Calculated properties

r2SCAN+rVV10 predicts that La$_4$SbS$_3$ (Pmmm, No. 47) has an energy above the convex hull of 62 meV per atom, an E$_{coh}$ of 5.79 eV/atom, a total density of states (TDOS) at E$_F$ of 0.52 per eV per atom, an unrenormalised electronic heat capacity coefficient of 9.84 mJ/(mol K²), a mass density of 5.79 g/cm^3 and a ΔH$_f$ (incl. SOC) of -2.169 eV/atom.
DFT (r2SCAN) gives Pd$_6$Cu$_2$Ge (C2/m, No. 12) an energy above the convex hull of 38 meV per atom, an E$_{coh}$ of 4.25 eV/atom, a total density of states (TDOS) at E$_F$ of 0.39 per eV per atom, an unrenormalised electronic heat capacity coefficient of 8.37 mJ/(mol K²) and a mass density of 10.92 g/cm^3.
DFT (r2SCAN) gives Sr2GdCu2IrO8 (P4/mmm) an energy above the convex hull of 48 meV per atom, an E$_{coh}$ of 5.23 eV/atom, a total density of states (TDOS) at E$_F$ of 0.33 per eV per atom, an unrenormalised electronic heat capacity coefficient of 10.9 mJ/(mol K²), a mass density of 7.56 g/cm^3 and a ΔH$_f$ (incl. SOC) of -2.013 eV/atom.
DFT (r2SCAN) predicts that AgAu$_6$Ge (P4/mmm, No. 123) has an energy above the convex hull of 92 meV per atom, an E$_{coh}$ of 3.35 eV/atom, a total density of states (TDOS) at E$_F$ of 0.31 per eV per atom, an unrenormalised electronic heat capacity coefficient of 5.92 mJ/(mol K²), a mass density of 16.05 g/cm^3 and a ΔH$_f$ (incl. SOC) of 0.065 eV/atom.
DFT (r2SCAN) predicts that CrNi$_2$Pd$_6$ (Fmmm, No. 69) has an energy above the convex hull of 22 meV per atom, an E$_{coh}$ of 4.21 eV/atom, a total density of states (TDOS) at E$_F$ of 0.92 per eV per atom, an unrenormalised electronic heat capacity coefficient of 19.53 mJ/(mol K²) and a mass density of 10.71 g/cm^3.
DFT (r2SCAN) predicts that Ni$_3$InSn$_5$ (C2/m, No. 12) has an energy above the convex hull of 82 meV per atom, an E$_{coh}$ of 3.71 eV/atom, a total density of states (TDOS) at E$_F$ of 0.28 per eV per atom, an unrenormalised electronic heat capacity coefficient of 6.03 mJ/(mol K²), a mass density of 7.48 g/cm^3 and a ΔH$_f$ (incl. SOC) of -0.075 eV/atom.
DFT (r2SCAN) predicts that MnPd$_6$Sn (P4/mmm, No. 123) has an energy above the convex hull of 13 meV per atom, an E$_{coh}$ of 4.31 eV/atom, a total density of states (TDOS) at E$_F$ of 0.63 per eV per atom, an unrenormalised electronic heat capacity coefficient of 11.84 mJ/(mol K²), a mass density of 10.92 g/cm^3 and a ΔH$_f$ (incl. SOC) of -0.415 eV/atom.
DFT (r2SCAN) predicts that KAu (Pm-3m) has an energy above the convex hull of 32 meV per atom, an E$_{coh}$ of 2.44 eV/atom, a total density of states (TDOS) at E$_F$ of 0.018 per eV per atom, an unrenormalised electronic heat capacity coefficient of 0.08 mJ/(mol K²), a mass density of 6.48 g/cm^3 and a ΔH$_f$ (incl. SOC) of -0.244 eV/atom.
DFT (r2SCAN) predicts that ZrRh$_4$Al$_5$ (P4/mmm, No. 123) has an energy above the convex hull of 26 meV per atom, an E$_{coh}$ of 5.57 eV/atom, a total density of states (TDOS) at E$_F$ of 0.28 per eV per atom, an unrenormalised electronic heat capacity coefficient of 6.6 mJ/(mol K²) and a mass density of 7.39 g/cm^3.
DFT (r2SCAN) predicts that Sr$_8$Ag$_2$Zn (Cm, No. 8) has an energy above the convex hull of 74 meV per atom, an E$_{coh}$ of 2.03 eV/atom, a total density of states (TDOS) at E$_F$ of 0.70 per eV per atom, an unrenormalised electronic heat capacity coefficient of 18.3 mJ/(mol K²) and a mass density of 3.45 g/cm^3.
DFT (r2SCAN) predicts that La$_2$Rh$_4$ZnSi$_3$ (P$\bar{4}$m2, No. 115) has an energy above the convex hull of 38 meV per atom, an E$_{coh}$ of 5.51 eV/atom, a total density of states (TDOS) at E$_F$ of 0.64 per eV per atom, an unrenormalised electronic heat capacity coefficient of 15.1 mJ/(mol K²) and a mass density of 7.87 g/cm^3.
DFT (r2SCAN) predicts that Sc$_{12}$Ni$_5$Sn (Immm, No. 71) has an energy above the convex hull of 0.0 meV per atom, an E$_{coh}$ of 4.57 eV/atom, a total density of states (TDOS) at E$_F$ of 0.89 per eV per atom, an unrenormalised electronic heat capacity coefficient of 37.8 mJ/(mol K²), a mass density of 4.46 g/cm^3 and a ΔH$_f$ (incl. SOC) of -0.409 eV/atom.